At the r2SCAN+U level, a neutral vacant vanadium site (Va_V) in Mg₂O₃V (#71) (V-rich) shows a ΔM_tot of 1 Bohr magnetons.

According to r2SCAN+U, a neutral vacant O site (Va_O) in BaO₈V₃ (#11) (site 2e at 0.17 0.25 0.07, O-rich) has a ΔM_tot of 2 Bohr magnetons.

According to r2SCAN meta-GGA, a neutral vacant Si site (Va_Si) in kyanite (Al₂O₅Si) (#2) (site 2i at 0.21 0.7 0.07, Si-rich) has a ΔM_tot of 0.0 Bohr magnetons.

According to r2SCAN meta-GGA, a neutral vacant Zn site (Va_Zn) in ordered Cd₀.₈Zn₀.₂S (#160) (Zn-rich) has a ΔM_tot of 0.0 Bohr magnetons.

At the r2SCAN meta-GGA level, a neutral vacant Ca site (Va_Ca) in calcium-ferrite-type CaGa₂O₄ (Ca-rich) shows a ΔM_tot of 0.0 Bohr magnetons.

At the r2SCAN+rVV10 level, a neutral vacant Ba site (Va_Ba) in Ba₄In₂S₅Te₂ (#127) (site 4g at 0.16 0.66 0, Ba-rich) shows a ΔM_tot of 0.0 Bohr magnetons.

According to r2SCAN+U, a neutral Cr vacancy in Ca2CrSbO6 (P21/c) (Cr-rich) has a ΔM_tot of -6 Bohr magnetons.

At the r2SCAN+U level, a neutral vacant O site (Va_O) in strontium cobalt tungstate (#2) (site 2i at 0.29 0.52 0.29, O-rich) shows a ΔM_tot of 0.0 Bohr magnetons.

According to r2SCAN+U, a neutral vacant Ni site (Va_Ni) in double perovskite barium nickel tungstate (Ni-rich) has a ΔM_tot of 0.0 Bohr magnetons.

According to r2SCAN+U, a neutral O vacancy in MnInO3 (P63cm) (site 4b at 1/3 2/3 0.48, O-rich) has a ΔM_tot of 0.0 Bohr magnetons.

According to r2SCAN+U, a neutral vacant O site (Va_O) in cobalt titanium trioxide (#148) (O-rich) has a ΔM_tot of 0.0 Bohr magnetons.

At the r2SCAN meta-GGA level, a neutral vacant C site (Va_C) in C₇Y₄ (#14) (site 4e at 0.41 0.1 0.64, C-rich) shows a ΔM_tot of 0.0 Bohr magnetons.

At the r2SCAN meta-GGA level, a neutral Hf vacancy in SrHfO3 (Pnma) (Hf-rich) shows a ΔM_tot of 0.0 Bohr magnetons.